Calculated properties

vdW-DF2 predicts that K2ReH9 (P-62m) has a unit cell volume of 445.7 Å³ and a number of formula units Z of 3.
DFT-LDA gives Al2RhTi (No. 187) a unit cell volume of 58.87 Å³ and a number of formula units Z of 1.
PET-OMat-S (machine-learned potential) gives ordered HgSe0.375S0.125Te0.5 (No. 156) a unit cell volume of 533.9 Å³, a number of atoms in the cell of 16 and a volume per atom of 33.37 Å³.
PBE+D3(BJ) predicts that Al6N5P (No. 187) has a unit cell volume (Z = 1) of 197.4 Å³.
PET-OMat-S (machine-learned potential) gives vacancy-ordered double perovskite K2PtBr6 (Fm-3m) a unit cell volume of 1178 Å³ and a number of formula units Z of 4.
r²SCAN+rVV10 gives Tl2TcBr2Cl4 (I4/mmm) a unit cell volume of 485.3 Å³ and a number of formula units Z of 2.
r²SCAN gives AgPb2Sn2 (Ccc2) a unit cell volume of 551.5 Å³ and a number of formula units Z of 4.
PET-OMAD-S (machine-learned potential) gives AlMo (No. 51) a unit cell volume of 59.66 Å³ and a number of formula units Z of 2.
revPBE predicts that MoTi (No. 65) has a unit cell volume of 65.10 Å³, a number of formula units Z of 2 and a volume per atom of 16.28 Å³.
GGA-PBEsol predicts that Sr2Sb2O2Se3 (No. 12) has a unit cell volume (18 atoms) of 417.1 Å³.
GGA-PBEsol gives Ca2Si3GeO10 (No. 2) a unit cell volume of 167.2 Å³, a number of formula units Z of 1 and a volume per atom of 10.45 Å³.
r²SCAN+rVV10 gives GaFeCu2Te4 (No. 82) a unit cell volume of 423.8 Å³ and a number of formula units Z of 2.
r²SCAN+rVV10 predicts that rock-salt PbSe (Fm-3m) has a unit cell volume (8 atoms) of 230.7 Å³.
GGA-PBEsol gives ZnHg2Cd3Se6 (No. 156) a unit cell volume of 329.0 Å³ and a number of atoms in the cell of 12.
GGA-PBEsol gives Zn3Be3Te4Se2 (No. 1) (remark: doubtful: it relaxed to a cell whose proportions differ from the given one's by over 8%) a unit cell volume of 276.6 Å³ and a number of formula units Z of 1.
r²SCAN gives AgCu2 (No. 194) a unit cell volume (6 atoms) of 82.61 Å³ and a volume per atom of 13.77 Å³.
r²SCAN predicts that Ca3N5 (No. 139) has a unit cell volume (Z = 2) of 217.0 Å³ and a volume per atom of 13.56 Å³.
PET-MAD-S 1.6 (machine-learned potential) predicts that ordered KMgAs0.5Sb0.5 (No. 99) has a unit cell volume of 174.9 Å³ and a number of atoms in the cell of 6.
GGA-PBE gives Ga5NP2As2 (R3m) a unit cell volume (hexagonal axes) of 604.2 Å³ and a number of formula units Z of 3.
GGA-PBE predicts that ZnPtCa2 (No. 38) has a unit cell volume of 198.9 Å³ and a number of atoms in the cell of 8.
r²SCAN predicts that Hf5Ti3Ta6 (Pm) has a unit cell volume (14 atoms) of 270.5 Å³.
GGA-PBE gives hexagonal NbB2 a unit cell volume (3 atoms) of 27.81 Å³ and a volume per atom of 9.270 Å³.
DFT-LDA predicts that Cu2AgAu3 (No. 123) (remark: doubtful: it relaxed to a cell whose proportions differ from the given one's by over 8%) has a unit cell volume (Z = 1) of 88.48 Å³.
r²SCAN predicts that Zn2Mg4Y (No. 65) has a unit cell volume (Z = 2) of 296.5 Å³.
PET-OMat-S (machine-learned potential) gives Y2B (No. 166) (remark: doubtful: it relaxed to a cell whose proportions differ from the given one's by over 8%) a unit cell volume (hexagonal axes) of 233.5 Å³ and a number of atoms in the cell of 9.
r²SCAN predicts that CuIr3Zr2Si4 (No. 115) has a unit cell volume of 155.2 Å³ and a number of formula units Z of 1.
r²SCAN predicts that RbBr3 (No. 166) has a unit cell volume (hexagonal axes) of 422.8 Å³ and a number of atoms in the cell of 12.
rev-vdW-DF2 predicts that TaSiSb (No. 129) has a unit cell volume (Z = 2) of 109.8 Å³.
GGA-PBEsol predicts that Sn2MgBaO6 (No. 123) has a unit cell volume of 133.4 Å³, a number of formula units Z of 1 and a volume per atom of 13.34 Å³.
r²SCAN gives Ru2CoCaSi2 (No. 65) a unit cell volume of 183.6 Å³ and a number of formula units Z of 2.
GGA-PBEsol predicts that NaAlSe2 (R-3m) has a unit cell volume (hexagonal axes, Z = 3) of 248.4 Å³.
GGA-PBEsol predicts that Al2GaInAs2Sb2 (No. 42) has a unit cell volume of 866.8 Å³ and a number of formula units Z of 4.